r2SCAN with the coupling to phonons run on rhombohedral VB3 [R-3m, rhombohedral], spin-orbit: if heavy finished: linear specific heat coefficient γel (r2SCAN, incl. any SOC correction) = 4.73 mJ/(mol K²)
Eliashberg theory (on r2SCAN's linear response, with PBEsol's spin-orbit correction) run on tetragonal Hf4ZrC5 [I4/m, tetragonal] finished: linear specific heat coefficient γel (r2SCAN, incl. any SOC correction) = 2.84 mJ/(mol K²), Tc (anisotropic Eliashberg, r2SCAN, any SOC correction included) = 0.0 K, EPC constant λ = 0.17, superconducting critical temperature Tc (isotropic Migdal–Eliashberg, r2SCAN, with any spin–orbit coupling correction) = 0.0 K, electron–phonon coupling constant times mean square phonon energy (r2SCAN, including any spin–orbit correction) = 462 meV², ωln = 39.4 meV
r2SCAN with the coupling to phonons run on Ga3S4 [Fd-3m], spin-orbit: if heavy finished: linear specific heat coefficient γel (r2SCAN, incl. any SOC correction) = 6.12 mJ/(mol K²)
r2SCAN with the coupling to phonons run on RhSi2 [Fm-3m] finished: linear specific heat coefficient γel (r2SCAN, incl. any SOC correction) = 4.54 mJ/(mol K²)
r2SCAN with the coupling to phonons run on cubic MoH2 [Fm-3m, cubic], spin-orbit: if heavy finished: linear specific heat coefficient γel (r2SCAN, incl. any SOC correction) = 5.36 mJ/(mol K²)
r2SCAN with the coupling to phonons run on orthorhombic Ba3Pd2S [Cmmm, orthorhombic], spin-orbit: if heavy finished: linear specific heat coefficient γel (r2SCAN, incl. any SOC correction) = 2.77 mJ/(mol K²)
Eliashberg theory (on r2SCAN's linear response, with PBEsol's spin-orbit correction) run on rhombohedral Ta5W2 [R-3m, rhombohedral] finished: linear specific heat coefficient γel (r2SCAN, incl. any SOC correction) = 24.30 mJ/(mol K²), Tc (anisotropic Eliashberg, r2SCAN, any SOC correction included) = 2.3 K, r2SCAN electron-phonon coupling constant λ including any spin-orbit correction = 0.57, superconducting critical temperature Tc (isotropic Migdal–Eliashberg, r2SCAN, with any spin–orbit coupling correction) = 2.1 K, relative spread of the superconducting gap over the Fermi surface (r2SCAN, with any SOC correction) = 43 %, clean-limit London penetration depth (r2SCAN, with any spin-orbit correction) = 40 nm
r2SCAN with the coupling to phonons run on Y4Be4Al3Si [P-6m2], spin-orbit: if heavy finished: linear specific heat coefficient γel (r2SCAN, incl. any SOC correction) = 31.66 mJ/(mol K²)
Eliashberg theory (on r2SCAN's linear response, with PBEsol's spin-orbit correction) run on tetragonal SrAu3Al4 [P4/mmm, tetragonal] finished: linear specific heat coefficient γel (r2SCAN, incl. any SOC correction) = 9.70 mJ/(mol K²), Tc (anisotropic Eliashberg, r2SCAN, any SOC correction included) = 0.1 K, EPC constant λ = 0.38, superconducting critical temperature Tc from the isotropic Eliashberg equations = 0.1 K, clean-limit London penetration depth (r2SCAN, with any spin-orbit correction) = 42 nm, coherence length ξ of the defect-free superconductor from r2SCAN, with any correction for spin-orbit interaction = 5888 nm
r2SCAN with the coupling to phonons run on tetragonal YCu4Si3 [P4/mmm, tetragonal] finished: linear specific heat coefficient γel (r2SCAN, incl. any SOC correction) = 7.39 mJ/(mol K²)
r2SCAN with the coupling to phonons run on tetragonal Y4CdIn3 [P4/mmm, tetragonal] finished: linear specific heat coefficient γel (r2SCAN, incl. any SOC correction) = 12.17 mJ/(mol K²)
Eliashberg theory (on r2SCAN's linear response, with PBEsol's spin-orbit correction) run on NaTl3 [I4/mmm] finished: linear specific heat coefficient γel (r2SCAN, incl. any SOC correction) = 11.55 mJ/(mol K²), Tc (anisotropic Eliashberg, r2SCAN, any SOC correction included) = 4.9 K, r2SCAN electron-phonon coupling constant λ including any spin-orbit correction = 1.52, superconducting critical temperature Tc (isotropic Migdal–Eliashberg, r2SCAN, with any spin–orbit coupling correction) = 4.9 K, relative spread of the superconducting gap over the Fermi surface (r2SCAN, with any SOC correction) = 11 %, clean-limit London penetration depth (r2SCAN, with any spin-orbit correction) = 53 nm
r2SCAN with the coupling to phonons run on ScTi4N5 [R-3m] finished: linear specific heat coefficient γel (r2SCAN, incl. any SOC correction) = 14.64 mJ/(mol K²)
r2SCAN with the coupling to phonons run on orthorhombic Ho4GaGe3 [Pmm2, orthorhombic] finished: linear specific heat coefficient γel (r2SCAN, incl. any SOC correction) = 12.34 mJ/(mol K²)